First-principles data

- a-HfO2–Pt3Ti interface: r2SCAN (remark: a learned potential made the glass) workfunction of the detached gate metal 4.452 eV, W_sep (unrelaxed) 2.200 J/m^2
- a-ZrO2–crystalline Zr interface, with 4.5 O/nm² at the interface: r2SCAN (remark: a learned potential made the glass) workfunction of the detached gate metal 3.610 eV, W_sep (unrelaxed) 3.769 J/m^2
- Co3Ti on amorphous Al2O3: r2SCAN (remark: a learned potential made the glass) workfunction of the detached gate metal 3.851 eV, W_sep (unrelaxed) 2.229 J/m^2
- a-HfO2–MoSi3 interface: r2SCAN (remark: a learned potential made the glass) workfunction of the detached gate metal 4.766 eV, W_sep (unrelaxed) 1.649 J/m^2
- Ru3Ta on amorphous ZrO2: r2SCAN (remark: a learned potential made the glass) workfunction of the detached gate metal 4.31 eV, W_sep (unrelaxed) 2.65 J/m^2
- a-HfO2–crystalline Ni3Ti interface, with 2 O/nm² at the interface: r2SCAN (remark: a learned potential made the glass) workfunction of the detached gate metal 4.563 eV, W_sep (unrelaxed) 3.605 J/m^2